{"formula": "Ge3C", "sg": "R-3m, No. 166", "case": "(0001)-plane biaxial strain: +2.4%", "xc": "LAK", "mean density of states in a window of roughly ±0.2 eV centred on E_F [states/eV per atom]": 0.045}
{"formula": "C12H16Cl2N4O5", "sg": "P-1", "xc": "r2SCAN+rVV10 shifted to the HSE06 gap", "energy at which direct absorption first reaches 1 per micrometre [eV]": 3.74, "calculated absorption onset energy minus bandgap [eV]": 0.10, "energy at which direct absorption first reaches 10 per micrometre [eV]": 3.86, "absorption coefficient at 589 nm from direct transitions [per μm]": 0.00, "theoretical maximum power conversion efficiency of a 0.5 μm thick solar cell from direct absorption [%]": 0.4}
{"formula": "Fr2Ni3Se4", "sg": "Fmmm", "xc": "HSE", "calculated minimum direct band gap [eV]": 2.37, "calculated band gap with SOC [eV]": 1.95, "calculated direct band gap with SOC [eV]": 2.35}
{"formula": "bismuth tungsten oxide Bi17W3O33", "sg": "P1, No. 1", "xc": "r2SCAN+U", "average atomic basin volume of bismuth from Bader analysis [Å^3]": 21.0, "average atomic basin volume of tungsten from Bader analysis [Å^3]": 9.9, "average atomic basin volume of oxygen from Bader analysis [Å^3]": 14.1}
{"formula": "hafnium ruthenium boride HfRu3B", "sg": "Pm-3m, No. 221", "xc": "r²SCAN", "imaginary part of the dielectric constant due to interband transitions at 0.5 eV": 41, "imaginary part of the dielectric constant due to interband transitions at 0.75 eV": 19, "imaginary part of the dielectric constant due to interband transitions at 1 eV": 16, "imaginary part of the dielectric constant due to interband transitions at 1.25 eV": 12, "imaginary part of the dielectric constant due to interband transitions at 1.5 eV": 8.3, "imaginary part of the dielectric constant due to interband transitions at 2 eV": 12}
{"formula": "amorphous Nb2O5", "case": "Zr on Nb's site", "xc": "HSE", "remark": "this method missed its lab check; a learned potential made the glass", "σ of the vertical level E − E_V over sites, q = 0 → -1 [eV]": 0.22}
{"formula": "manganese indium gallium fluoride MnInGaF6", "sg": "P312, No. 149", "xc": "r2SCAN+U", "μ_0M [T]": 0.39}
{"formula": "Cs3(B12H12)I", "sg": "R-3m, No. 166", "xc": "r2SCAN+SOC", "valence-band spin splitting [meV]": 0.00, "valence-band spin-splitting strength α_v [eV Å]": 0.00, "spin splitting of the conduction band [meV]": 0.00, "conduction band spin splitting parameter α_c [eV Å]": 0.00}
{"formula": "La4Ir2In5 intermetallic", "sg": "P2/m, No. 10", "xc": "r²SCAN", "imaginary part of the dielectric constant due to interband transitions at 3 eV": 11, "imaginary part of the dielectric constant due to interband transitions at 5 eV": 7.9}
{"formula": "TbNi4Au intermetallic", "sg": "F-43m, No. 216", "xc": "r²SCAN", "size of the spin moment μ_S per nickel atom with spin-orbit interaction, neglecting 4f moments [μB]": 0.40, "total spin moment without the 4f contribution (with SOC) [μB per formula unit]": 1.33}
{"formula": "luzonite-type Ga3AlAs4", "case": "electrons as charge carriers", "xc": "r2SCAN+SOC", "max. power factor/τ (T = 300 K) [×10¹⁰ W/(m K² s)]": 10, "max. power factor/τ (T = 600 K) [×10¹⁰ W/(m K² s)]": 41, "max. power factor/τ (T = 900 K) [×10¹⁰ W/(m K² s)]": 91}
{"formula": "SrMgCoN2", "sg": "C2/m", "xc": "r²SCAN", "remark": "without scattering by spins", "a-axis lattice thermal conductivity at room temperature (r2SCAN, phonon BTE) [W/m·K]": 6.96, "lattice contribution to the thermal conductivity along b at room temperature (Boltzmann transport, r2SCAN meta-GGA) [W/m·K]": 7.96, "lattice thermal conductivity along [001] at room temperature obtained by solving the BTE with r2SCAN force constants [W/m·K]": 7.45, "κ_L (avg., isotopically pure, 300 K, r2SCAN-BTE) [W/m·K]": 8.24, "LTC in the direction of easiest heat flow at room temperature from the phonon Boltzmann equation at the r2SCAN level [W/m·K]": 10.00}
{"formula": "La(SeO3)F", "sg": "P2_1/m, No. 11", "xc": "r²SCAN", "calculated volume deformation potential of the minimum direct band gap [eV]": 4.35, "hydrostatic bulk modulus [GPa]": 27.8}
{"formula": "wurtzite indium arsenide", "case": "tin-for-indium substitution", "xc": "HSE", "charge-state transition level (0/+) referenced to the VBM [eV]": 0.47, "charge-state transition level (0/+) under the CBM [eV]": 0.00}
{"formula": "Ca2TaPt4Si3", "sg": "P-4m2", "xc": "PET-OMat-S (machine-learned potential)", "volume [Å³/atom]": 18.3}
{"formula": "double perovskite Ca2InOsO6", "xc": "r²SCAN", "E_hull [meV/atom]": 0.0, "crystal binding energy relative to isolated atoms [eV per atom]": 5.42, "calculated density [g/cm^3]": 6.53, "SOC-corrected formation energy [eV per atom]": -2.248}